LiSnN<sub>3</sub>H<sub>6</sub> in P2<sub>1</sub>/c, No. 14 by DFT-HSE06 => ε<sub>∞</sub> 3.22, index of refraction (n) 1.79, birefringence magnitude 0.032, optical reflectivity at photon energies below E<sub>g</sub> 0.081, electronic polarisability 11.7 Å³ per formula unit